Task: estimate the HSE06 + spin-orbit coupling result for electron carriers in AlSnSe (space group R-3m, #166).
Answer: 600 K Seebeck coefficient when doped to 1e+19 carriers per cubic centimeter -18 uV/K, 600 K Seebeck coefficient when doped to 1e+20 carriers per cubic centimeter -31 uV/K and 600 K Seebeck coefficient when doped to 1e+21 carriers per cubic centimeter -60 uV/K

Task: estimate the r²SCAN + spin-orbit coupling result for electron carriers in tantalum dioxide fluoride (space group Imma, #74).
Answer: 600 K Seebeck coefficient when doped to 1e+18 carriers per cubic centimeter -614 uV/K, 600 K Seebeck coefficient when doped to 1e+19 carriers per cubic centimeter -419 uV/K, 600 K Seebeck coefficient when doped to 1e+20 carriers per cubic centimeter -242 uV/K and 600 K Seebeck coefficient when doped to 1e+21 carriers per cubic centimeter -112 uV/K

Q: What does HSE06 + spin-orbit coupling give for holes in the valence band of BaCa$_{3}$Si$_{10}$O$_{6}$N$_{12}$ (space group P1, #1)?
A: The 600 K Seebeck coefficient when doped to 1e+18 carriers per cubic centimeter is 678 uV/K, the 600 K Seebeck coefficient when doped to 1e+19 carriers per cubic centimeter is 480 uV/K, the 600 K Seebeck coefficient when doped to 1e+20 carriers per cubic centimeter is 284 uV/K and the 600 K Seebeck coefficient when doped to 1e+21 carriers per cubic centimeter is 105 uV/K.

Task: estimate the HSE06 + spin-orbit coupling result for electron carriers in brownmillerite Sr$_{2}$In$_{2}$O$_{5}$ (space group Ima2, #46).
Answer: 600 K Seebeck coefficient when doped to 1e+18 carriers per cubic centimeter -441 uV/K, 600 K Seebeck coefficient when doped to 1e+19 carriers per cubic centimeter -248 uV/K and 600 K Seebeck coefficient when doped to 1e+20 carriers per cubic centimeter -90 uV/K

Q: What does r²SCAN + spin-orbit coupling give for holes in Bi2SeS2 (space group R-3m) (remark: The undoped crystal's own electrons and holes change the coefficient by 10 μV/K or more up to 10¹⁹ per cm³ at 600 K and up to 10²⁰ at 900 K, and the second set's often at heavier doping and lower temperature too. Those values, of which some even have their sign reversed, hang on the gap, and on giving electrons and holes the same relaxation time. r2SCAN usually makes a gap too narrow. HSE06 gives these bands a gap of 0.62 eV)?
A: The 600 K Seebeck coefficient when doped to 1e+19 carriers per cubic centimeter is 483 uV/K, the 600 K Seebeck coefficient when doped to 1e+20 carriers per cubic centimeter is 320 uV/K and the 600 K Seebeck coefficient when doped to 1e+21 carriers per cubic centimeter is 144 uV/K.

Q: What does HSE06 + spin-orbit coupling give for holes in the valence band of LiCa$_{2}$C$_{3}$H (space group P4/mbm, #127)?
A: The 600 K Seebeck coefficient when doped to 1e+18 carriers per cubic centimeter is 481 uV/K, the 600 K Seebeck coefficient when doped to 1e+19 carriers per cubic centimeter is 286 uV/K and the 600 K Seebeck coefficient when doped to 1e+20 carriers per cubic centimeter is 120 uV/K.

Q: What does r²SCAN + spin-orbit coupling give for holes in the valence band of cubic hafnium dioxide?
A: The 600 K Seebeck coefficient when doped to 1e+18 carriers per cubic centimeter is 720 uV/K, the 600 K Seebeck coefficient when doped to 1e+19 carriers per cubic centimeter is 522 uV/K, the 600 K Seebeck coefficient when doped to 1e+20 carriers per cubic centimeter is 326 uV/K and the 600 K Seebeck coefficient when doped to 1e+21 carriers per cubic centimeter is 147 uV/K.

Q: What does r²SCAN + spin-orbit coupling give for holes in the valence band of alpha-iron tetraphosphide (remark: The undoped crystal's own electrons and holes change the coefficient by 10 μV/K or more up to 10¹⁸ per cm³ at 900 K, and the second set's often at heavier doping and lower temperature too. Those values hang on the gap, and on giving electrons and holes the same relaxation time. r2SCAN usually makes a gap too narrow)?
A: The 600 K Seebeck coefficient when doped to 1e+18 carriers per cubic centimeter is 704 uV/K, the 600 K Seebeck coefficient when doped to 1e+19 carriers per cubic centimeter is 506 uV/K, the 600 K Seebeck coefficient when doped to 1e+20 carriers per cubic centimeter is 311 uV/K and the 600 K Seebeck coefficient when doped to 1e+21 carriers per cubic centimeter is 137 uV/K.

Task: estimate the r²SCAN + spin-orbit coupling result for holes in Bi2Hg3S2Cl8 (space group C2/m).
Answer: 600 K Seebeck coefficient when doped to 1e+18 carriers per cubic centimeter 728 uV/K, 600 K Seebeck coefficient when doped to 1e+19 carriers per cubic centimeter 529 uV/K, 600 K Seebeck coefficient when doped to 1e+20 carriers per cubic centimeter 331 uV/K and 600 K Seebeck coefficient when doped to 1e+21 carriers per cubic centimeter 135 uV/K

Task: estimate the r²SCAN + spin-orbit coupling result for holes in the valence band of wurtzite cadmium monoxide (space group P6$_{3}$mc, #186) (remark: The undoped crystal's own electrons and holes change the coefficient by 10 μV/K or more up to 10¹⁹ per cm³ at 300 K, up to 10²⁰ at 600 K and up to 10²⁰ at 900 K, and the second set's often at heavier doping and lower temperature too. Those values, of which some even have their sign reversed, hang on the gap, and on giving electrons and holes the same relaxation time. r2SCAN usually makes a gap too narrow. HSE06 gives these bands a gap of 1.10 eV).
Answer: 600 K Seebeck coefficient when doped to 1e+18 carriers per cubic centimeter -127 uV/K, 600 K Seebeck coefficient when doped to 1e+19 carriers per cubic centimeter 7 uV/K, 600 K Seebeck coefficient when doped to 1e+20 carriers per cubic centimeter 301 uV/K and 600 K Seebeck coefficient when doped to 1e+21 carriers per cubic centimeter 150 uV/K

Q: What does HSE06 + spin-orbit coupling give for electron carriers in LaBN$_{2}$ (space group P-1, #2)?
A: The 600 K Seebeck coefficient when doped to 1e+18 carriers per cubic centimeter is -667 uV/K, the 600 K Seebeck coefficient when doped to 1e+19 carriers per cubic centimeter is -469 uV/K, the 600 K Seebeck coefficient when doped to 1e+20 carriers per cubic centimeter is -274 uV/K and the 600 K Seebeck coefficient when doped to 1e+21 carriers per cubic centimeter is -97 uV/K.

Q: What does r²SCAN + spin-orbit coupling give for holes in Sr2PtO3 (space group Immm) (remark: The undoped crystal's own electrons and holes change the coefficient by 10 μV/K or more up to 10¹⁹ per cm³ at 600 K and up to 10²⁰ at 900 K, and the second set's often at heavier doping and lower temperature too. Those values, of which some even have their sign reversed, hang on the gap, and on giving electrons and holes the same relaxation time. r2SCAN usually makes a gap too narrow. HSE06 gives these bands a gap of 1.98 eV)?
A: The 600 K Seebeck coefficient when doped to 1e+18 carriers per cubic centimeter is -132 uV/K, the 600 K Seebeck coefficient when doped to 1e+19 carriers per cubic centimeter is 512 uV/K, the 600 K Seebeck coefficient when doped to 1e+20 carriers per cubic centimeter is 377 uV/K and the 600 K Seebeck coefficient when doped to 1e+21 carriers per cubic centimeter is 175 uV/K.

Q: What does HSE06 + spin-orbit coupling give for holes in the valence band of CaAl$_{2}$Ge$_{2}$ (space group P-3m1, #164)?
A: The 600 K Seebeck coefficient when doped to 1e+18 carriers per cubic centimeter is -73 uV/K, the 600 K Seebeck coefficient when doped to 1e+19 carriers per cubic centimeter is -67 uV/K, the 600 K Seebeck coefficient when doped to 1e+20 carriers per cubic centimeter is 13 uV/K and the 600 K Seebeck coefficient when doped to 1e+21 carriers per cubic centimeter is 49 uV/K.

Q: What does HSE06 + spin-orbit coupling give for electron carriers in CaVSbO$_{6}$ (space group P-31c, #163)?
A: The 600 K Seebeck coefficient when doped to 1e+18 carriers per cubic centimeter is -669 uV/K, the 600 K Seebeck coefficient when doped to 1e+19 carriers per cubic centimeter is -471 uV/K, the 600 K Seebeck coefficient when doped to 1e+20 carriers per cubic centimeter is -274 uV/K and the 600 K Seebeck coefficient when doped to 1e+21 carriers per cubic centimeter is -93 uV/K.

Task: estimate the r²SCAN + spin-orbit coupling result for holes in the valence band of Ag$_{2}$MgSnTe$_{4}$ (space group I-4, #82) (remark: The undoped crystal's own electrons and holes change the coefficient by 10 μV/K or more up to 10¹⁸ per cm³ at 600 K and up to 10¹⁹ at 900 K, and the second set's often at heavier doping and lower temperature too. Those values, of which some even have their sign reversed, hang on the gap, and on giving electrons and holes the same relaxation time. r2SCAN usually makes a gap too narrow. HSE06 gives these bands a gap of 0.89 eV).
Answer: 600 K Seebeck coefficient when doped to 1e+18 carriers per cubic centimeter 494 uV/K, 600 K Seebeck coefficient when doped to 1e+19 carriers per cubic centimeter 371 uV/K, 600 K Seebeck coefficient when doped to 1e+20 carriers per cubic centimeter 193 uV/K and 600 K Seebeck coefficient when doped to 1e+21 carriers per cubic centimeter 74 uV/K

Q: What does r²SCAN + spin-orbit coupling give for holes in NaB3H8 (space group Pmn21)?
A: The 600 K Seebeck coefficient when doped to 1e+18 carriers per cubic centimeter is 770 uV/K, the 600 K Seebeck coefficient when doped to 1e+19 carriers per cubic centimeter is 571 uV/K, the 600 K Seebeck coefficient when doped to 1e+20 carriers per cubic centimeter is 373 uV/K and the 600 K Seebeck coefficient when doped to 1e+21 carriers per cubic centimeter is 180 uV/K.

Q: What does HSE06 + spin-orbit coupling give for electron carriers in magnesium fluoroborate (space group C2/m, #12)?
A: The 600 K Seebeck coefficient when doped to 1e+18 carriers per cubic centimeter is -524 uV/K, the 600 K Seebeck coefficient when doped to 1e+19 carriers per cubic centimeter is -327 uV/K and the 600 K Seebeck coefficient when doped to 1e+20 carriers per cubic centimeter is -146 uV/K.

Q: What does r²SCAN + spin-orbit coupling give for holes in the valence band of Sr$_{4}$BiNTe (space group I4mm, #107) (remark: The undoped crystal's own electrons and holes change the coefficient by 10 μV/K or more up to 10¹⁸ per cm³ at 900 K, and the second set's often at heavier doping and lower temperature too. Those values hang on the gap, and on giving electrons and holes the same relaxation time. r2SCAN usually makes a gap too narrow. HSE06 gives these bands a gap of 0.94 eV)?
A: The 600 K Seebeck coefficient when doped to 1e+18 carriers per cubic centimeter is 526 uV/K, the 600 K Seebeck coefficient when doped to 1e+19 carriers per cubic centimeter is 334 uV/K, the 600 K Seebeck coefficient when doped to 1e+20 carriers per cubic centimeter is 166 uV/K and the 600 K Seebeck coefficient when doped to 1e+21 carriers per cubic centimeter is 73 uV/K.

Task: estimate the r²SCAN + spin-orbit coupling result for electron carriers in BaYGaS$_{4}$ (space group P2$_{1}$/m, #11).
Answer: 600 K Seebeck coefficient when doped to 1e+18 carriers per cubic centimeter -530 uV/K, 600 K Seebeck coefficient when doped to 1e+19 carriers per cubic centimeter -334 uV/K, 600 K Seebeck coefficient when doped to 1e+20 carriers per cubic centimeter -152 uV/K and 600 K Seebeck coefficient when doped to 1e+21 carriers per cubic centimeter -38 uV/K

Task: estimate the r²SCAN + spin-orbit coupling result for electron carriers in lanthanum monosilicate (space group P2$_{1}$/c, #14).
Answer: 600 K Seebeck coefficient when doped to 1e+18 carriers per cubic centimeter -743 uV/K, 600 K Seebeck coefficient when doped to 1e+19 carriers per cubic centimeter -545 uV/K, 600 K Seebeck coefficient when doped to 1e+20 carriers per cubic centimeter -350 uV/K and 600 K Seebeck coefficient when doped to 1e+21 carriers per cubic centimeter -168 uV/K

Q: What does r²SCAN + spin-orbit coupling give for electrons in monoclinic ScOF (space group P21/c)?
A: The 600 K Seebeck coefficient when doped to 1e+18 carriers per cubic centimeter is -810 uV/K, the 600 K Seebeck coefficient when doped to 1e+19 carriers per cubic centimeter is -612 uV/K, the 600 K Seebeck coefficient when doped to 1e+20 carriers per cubic centimeter is -415 uV/K and the 600 K Seebeck coefficient when doped to 1e+21 carriers per cubic centimeter is -228 uV/K.

Task: estimate the r²SCAN + spin-orbit coupling result for electron carriers in RbHoS$_{2}$ (space group R-3m, #166).
Answer: 600 K Seebeck coefficient when doped to 1e+18 carriers per cubic centimeter -621 uV/K, 600 K Seebeck coefficient when doped to 1e+19 carriers per cubic centimeter -423 uV/K, 600 K Seebeck coefficient when doped to 1e+20 carriers per cubic centimeter -231 uV/K and 600 K Seebeck coefficient when doped to 1e+21 carriers per cubic centimeter -81 uV/K

Q: What does HSE06 + spin-orbit coupling give for holes in the valence band of BaSi$_{2}$O$_{2}$N$_{2}$ (space group Pbcn, #60)?
A: The 600 K Seebeck coefficient when doped to 1e+18 carriers per cubic centimeter is 689 uV/K, the 600 K Seebeck coefficient when doped to 1e+19 carriers per cubic centimeter is 491 uV/K, the 600 K Seebeck coefficient when doped to 1e+20 carriers per cubic centimeter is 297 uV/K and the 600 K Seebeck coefficient when doped to 1e+21 carriers per cubic centimeter is 136 uV/K.

Q: What does HSE06 + spin-orbit coupling give for holes in HfZrSeS5 (space group Pm)?
A: The 600 K Seebeck coefficient when doped to 1e+18 carriers per cubic centimeter is 662 uV/K, the 600 K Seebeck coefficient when doped to 1e+19 carriers per cubic centimeter is 464 uV/K, the 600 K Seebeck coefficient when doped to 1e+20 carriers per cubic centimeter is 268 uV/K and the 600 K Seebeck coefficient when doped to 1e+21 carriers per cubic centimeter is 89 uV/K.

Q: What does r²SCAN + spin-orbit coupling give for holes in the valence band of Zn$_{3}$Al$_{2}$Se$_{6}$ (space group R3, #146)?
A: The 600 K Seebeck coefficient when doped to 1e+18 carriers per cubic centimeter is 655 uV/K, the 600 K Seebeck coefficient when doped to 1e+19 carriers per cubic centimeter is 457 uV/K, the 600 K Seebeck coefficient when doped to 1e+20 carriers per cubic centimeter is 264 uV/K and the 600 K Seebeck coefficient when doped to 1e+21 carriers per cubic centimeter is 104 uV/K.

Q: What does HSE06 + spin-orbit coupling give for electrons in GaAlN2 (space group I-42d)?
A: The 600 K Seebeck coefficient when doped to 1e+18 carriers per cubic centimeter is -416 uV/K, the 600 K Seebeck coefficient when doped to 1e+19 carriers per cubic centimeter is -226 uV/K and the 600 K Seebeck coefficient when doped to 1e+20 carriers per cubic centimeter is -96 uV/K.

Q: What does HSE06 + spin-orbit coupling give for holes in the valence band of Bi$_{2}$S$_{6}$O$_{21}$ (space group P-1, #2) (remark: The holes are so heavy that they may hop rather than move in bands, which the calculation assumes)?
A: The 600 K Seebeck coefficient when doped to 1e+18 carriers per cubic centimeter is 765 uV/K, the 600 K Seebeck coefficient when doped to 1e+19 carriers per cubic centimeter is 567 uV/K, the 600 K Seebeck coefficient when doped to 1e+20 carriers per cubic centimeter is 369 uV/K and the 600 K Seebeck coefficient when doped to 1e+21 carriers per cubic centimeter is 183 uV/K.

Task: estimate the r²SCAN + spin-orbit coupling result for holes in the valence band of ordered ZnSe$_{0.25}$S$_{0.75}$ (space group R3m, #160).
Answer: 600 K Seebeck coefficient when doped to 1e+18 carriers per cubic centimeter 542 uV/K, 600 K Seebeck coefficient when doped to 1e+19 carriers per cubic centimeter 346 uV/K, 600 K Seebeck coefficient when doped to 1e+20 carriers per cubic centimeter 166 uV/K and 600 K Seebeck coefficient when doped to 1e+21 carriers per cubic centimeter 62 uV/K

Task: estimate the DFT-HSE06 result for electron carriers in CsTbS$_{2}$ (space group P6$_{3}$/mmc, #194).
Answer: 600 K Seebeck coefficient when doped to 1e+18 carriers per cubic centimeter -603 uV/K, 600 K Seebeck coefficient when doped to 1e+19 carriers per cubic centimeter -405 uV/K, 600 K Seebeck coefficient when doped to 1e+20 carriers per cubic centimeter -214 uV/K and 600 K Seebeck coefficient when doped to 1e+21 carriers per cubic centimeter -65 uV/K

Q: What does HSE06 + spin-orbit coupling give for holes in the valence band of cervantite (antimony(III,V) oxide)?
A: The 600 K Seebeck coefficient when doped to 1e+18 carriers per cubic centimeter is 722 uV/K, the 600 K Seebeck coefficient when doped to 1e+19 carriers per cubic centimeter is 524 uV/K, the 600 K Seebeck coefficient when doped to 1e+20 carriers per cubic centimeter is 328 uV/K and the 600 K Seebeck coefficient when doped to 1e+21 carriers per cubic centimeter is 148 uV/K.

Q: What does r²SCAN + spin-orbit coupling give for electron carriers in Li$_{8}$CeO$_{6}$ (space group R-3, #148) (remark: The electrons are so heavy that they may hop rather than move in bands, which the calculation assumes)?
A: The 600 K Seebeck coefficient when doped to 1e+18 carriers per cubic centimeter is -833 uV/K, the 600 K Seebeck coefficient when doped to 1e+19 carriers per cubic centimeter is -634 uV/K, the 600 K Seebeck coefficient when doped to 1e+20 carriers per cubic centimeter is -436 uV/K and the 600 K Seebeck coefficient when doped to 1e+21 carriers per cubic centimeter is -233 uV/K.

Task: estimate the HSE06 + spin-orbit coupling result for holes in the valence band of C$_{6}$H$_{12}$Cl$_{2}$GeSe$_{2}$ (space group Cmc2$_{1}$, #36).
Answer: 600 K Seebeck coefficient when doped to 1e+18 carriers per cubic centimeter 711 uV/K, 600 K Seebeck coefficient when doped to 1e+19 carriers per cubic centimeter 512 uV/K, 600 K Seebeck coefficient when doped to 1e+20 carriers per cubic centimeter 313 uV/K and 600 K Seebeck coefficient when doped to 1e+21 carriers per cubic centimeter 104 uV/K